Computed values

Task: estimate the r²SCAN result for tetragonal AuIr2Zr [P4/mmm, #123] (under uniaxial strain of +2% in the [001] direction).
Answer: average transverse strain -0.667 %

Task: estimate the r²SCAN result for rhombohedral Cs3PS3 [R3m, #160] (under uniaxial strain of -0.75% in the [1-100] direction).
Answer: average transverse strain 0.168 %

Task: estimate the HSE06 result for trigonal Cd6Cs3Rb3AsP5 [P31m, #157] (under uniaxial strain of -0.75% in the [1-100] direction).
Answer: average transverse strain 0.189 %

Task: estimate the r²SCAN+D3(BJ) result for tetragonal Ta2Se [P4/nmm, #129] (under uniaxial strain of -0.8% in the [110] direction).
Answer: average transverse strain 0.227 %

Task: estimate the r²SCAN result for tetragonal SnSSe [I41md, #109] (under uniaxial strain of +0.5% in the [110] direction).
Answer: average transverse strain -0.153 %

Q: What does r²SCAN+D3(BJ) give for trigonal MoW3S5Se3 [P3m1, #156] (under uniaxial strain of -0.8% in the [11-20] direction)?
A: The average transverse strain is 0.146 %.

Task: estimate the r²SCAN+D3(BJ) result for 2H-TaSe2 [P63/mmc, #194] (under uniaxial strain of +0.8% in the [1-100] direction).
Answer: average transverse strain -0.167 %

Task: estimate the r²SCAN result for tetragonal RhZrHf2 [P4/mmm, #123] (under uniaxial strain of -1.6% in the [110] direction).
Answer: average transverse strain 0.600 %

Q: What does PBEsol give for tetragonal Ni5Pt2Fe2Mn [P4mm, #99] (under uniaxial strain of -2.4% in the [001] direction)?
A: The average transverse strain is 1.069 %.

Q: What does r²SCAN give for rhombohedral InGeTe2 [R-3m, #166] (under uniaxial strain of -1% in the [1-100] direction)?
A: The average transverse strain is 0.330 %.

Q: What does r²SCAN+D3(BJ) give for NbSe2 [P63mc] (-0.5% uniaxial strain along [11-20])?
A: The average transverse strain is 0.167 %.

Q: What does r²SCAN give for Sr4Li3AgTe4F4 [I-42m] (-2% uniaxial strain along [110])?
A: The average transverse strain is 0.564 %.